Calculations on BaNiIrO6 in P312 with r²SCAN+U yield a ΔHf of -1.4 eV per atom.
Calculations on rhombohedral potassium silver indium fluoride (K2AgInF6) in R-3 with DFT (r2SCAN) yield an electric field gradient Vzz at K of 1.66 ×10²¹ V/m², a potassium electric field gradient (EFG) asymmetry parameter of 0.00, a K NQCC (absolute value) of 2.41 MHz, a highest pure quadrupole resonance frequency of potassium of 1.21 MHz, an electric field gradient Vzz at Ag of 3.93 ×10²¹ V/m² and a silver electric field gradient (EFG) asymmetry parameter of 0.00.
Calculations on MoPt2GeSi2 in Pmc21 with DFT (r2SCAN) yield a mean net atomic charge of Mo from Bader analysis of 0.42 e, a mean net atomic charge of Pt from Bader analysis of -1.10 e, a mean net atomic charge of Ge from Bader analysis of 0.29 e and a mean net atomic charge of Si from Bader analysis of 0.74 e.
Calculations on hexagonal B4Cd3O12Pb3 in P63/m with DFT (r2SCAN) yield a density-of-states mass of conduction electrons of 1.3 mₑ, a CB effective density of states at 300 K of 3.6e+19 cm^-3, an energy of the next conduction band above the lowest one of 0.56 eV, a hole mass of 2.5 mₑ, a density of states effective mass of holes of 9.0 mₑ and an effective density of states at the valence band edge at 300 K of 6.8e+20 cm^-3.
With DFT (r2SCAN), we obtain for TiZnAl6 in P4/mmm a Ti-3d N(EF) per eV per Ti atom of 1.29, a Zn-3d N(EF) per eV per Zn atom of 0.012 and an Al-3p N(EF) per eV per Al atom of 0.19.
Calculations on orthorhombic F6NO2Ru in Cmmm (P = 6 GPa) with HSE06+D3(BJ) yield an average volume per atom of 11 Å3/atom.
With DFT (r2SCAN), we obtain for tetragonal lead scandium tantalum oxide in P4/mmm an average volume per atom of 13 Å3/atom.
Calculations on rhombohedral lithium barium manganese nitride (Li3BaMnN3) in R-3 with DFT (r2SCAN) yield a net spin moment of 0.0 μB/atom.
With DFT (r2SCAN), we obtain for monoclinic thallous chromate in C2/m a formation energy relative to the convex hull of 0.0 meV per atom, an E_coh per atom of 4.26 eV per atom, a density of 6.99 g/cm^3 and a ΔHf (incl. SOC) of -1.490 eV per atom. When Tl2CrO4 (Pnma) is measured, the density is 6.91 g/cm³ and the formation enthalpy is -225.8 kcal/mol, or -1.399 eV/atom (298 K).
Calculations on rhombohedral N3O2Zr8 in R-3m with DFT (r2SCAN) yield a density of 6.91 g/cm^3, a formation energy with respect to competing phases of 106 meV per atom, an E_coh per atom of 6.79 eV per atom and a DOS at EF of 0.46 per eV per atom.
With SOGGA, we obtain for a substitutional P impurity at the Se site in monoclinic La4SSeTe2 in P2/m (substitution level 1/4) (remark: doubtful: the average over energy may be far from the value at the Fermi level itself, and can even change the other way) an electronic DOS in a window of about ±0.4 eV centered on the Fermi energy of 0.512 states/eV per atom.
With an optimally tuned hybrid with spin-orbit coupling, we obtain for hexagonal BrHSSr in P63mc a computed energy gap of 6.9 eV.
Calculations on triclinic CoHNaO7P2 in P1 with r²SCAN+U yield an average Bader volume per Na atom of 8.8 Å^3, an average Bader volume per Co atom of 9.4 Å^3, an average Bader volume per H atom of 1.1 Å^3, an average Bader volume per P atom of 2.8 Å^3 and an average Bader volume per O atom of 14.9 Å^3.
Calculations on tetragonal Ge2Nb8PdSb4 in I-42m with DFT (r2SCAN) yield a Re(ε) at 633 nm of 1.8 and an ε″(633 nm) of 23.
Calculations on orthorhombic MnFe6Ga6 intermetallic in Immm with DFT (r2SCAN) yield a site-resolved magnetic moment (Mn) of 3.86 Bohr magnetons.
Calculations on tetragonal silver indium telluride (AgIn2Te4) in I-4 with r²SCAN+rVV10 yield a mean net atomic charge of Ag from Bader analysis of 0.11 e, a mean net atomic charge of In from Bader analysis of 0.78 e and a mean net atomic charge of Te from Bader analysis of -0.41 e.
With r²SCAN+rVV10, we obtain for Ag2InAlTe4 in I-4 a relative change in cell parameter a (%) for a relative volume change of 1% of 0.33 and a % change in c per 1% change in cell volume of 0.34.
With DFT (r2SCAN), we obtain for monoclinic potassium cobalt titanium selenide (KCoTiSe3) in P21/m an electron effective mass along b of 0.51 mₑ, an effective mass of electrons at an angle of 16° to [101] of 2.1 mₑ and an effective mass of electrons at an angle of 10° to [10−1] of 8.3 mₑ.
Calculations on orthorhombic Co3Ni3Cu2 intermetallic in Pmn21 with EAM (force field) yield an average volume per atom of 11 Å3/atom.
Calculations on monoclinic calcium magnesium telluride (Ca2MgTe3) in C2/m with DD-RSH-CAM with spin-orbit coupling yield a computed energy gap of 2.6 eV.
With DFT (r2SCAN), we obtain for NaLa2BiO6 in P21/c an average volume per atom of 15 Å3/atom.
Calculations on Ba2NiSbO6 in Fm-3m with r²SCAN+U yield a computed energy gap of 0.0 eV.
With DFT (r2SCAN), we obtain for ZnAl5 in Amm2 a Re(ε) at 633 nm of -61 and an ε″(633 nm) of 17.
Calculations on Cs3GaS3 in C2/m with r²SCAN+rVV10 yield a formation energy relative to the convex hull of 0.0 meV per atom, an E_coh per atom of 3.44 eV per atom and a density of 3.92 g/cm^3.
Calculations on F-43m AlP(110) on F-43m ZnTe(110) with r²SCAN+rVV10 with HSE06 band edges yield a VBO (film relative to the substrate) of -0.60 eV and a CBO (film relative to the substrate) of -0.37 eV.
With DFT (r2SCAN), we obtain for the (110) face of CsCl-type CoTi (remark: on (110), with the saddle 0.29 eV below the gas) a r2SCAN NH3(g) dissociative chemisorption barrier of 0.00 eV.
With hybrid DFT (HSE06), we obtain for Ba2MnNiAs2N in P1 (spins parallel) an electronic DOS in a window of about ±0.4 eV centered on the Fermi energy of 0.133 states/eV per atom, a spin polarisation in the vicinity of the Fermi level of 98.88 % and a largest atomic spin magnetic moment of 2.679 Bohr magnetons.
With DFT (r2SCAN), we obtain for the (11-20) face of hexagonal CLa3Sb in P63/mmc an E_vac − EF of 2.8 eV.
Calculations on orthorhombic YVRh2Bi2 intermetallic in Pmn21 with r²SCAN with spin–orbit coupling yield a spin splitting ΔEVB of 23 meV, a coefficient α of the SOC-induced valence-band spin splitting of 0.41 eV Å, a spin splitting of the conduction band of 29 meV and a coefficient α of the linear-in-k spin splitting in the conduction band of 0.42 eV Å.
Calculations on trigonal zirconium molybdenum sulfide (ZrMo2S8) in P-3m1 with r²SCAN+D3(BJ) (remark: doubtful) yield a length of lattice vector c of 6.144 Å.
Calculations on trigonal magnesium zinc arsenide (MgZn2As2) in P-3m1 with r²SCAN+rVV10 yield a K0 of 72 GPa.
With DFT (r2SCAN), we obtain for LiDySe2 in R-3m a density-of-states mass of conduction electrons of 1.1 mₑ, a CB effective density of states at 300 K of 3.1e+19 cm^-3, an energy of the next conduction band above the lowest one of 2.66 eV, a hole mass of 0.77 mₑ, a density of states effective mass of holes of 2.1 mₑ and an effective density of states at the valence band edge at 300 K of 7.8e+19 cm^-3.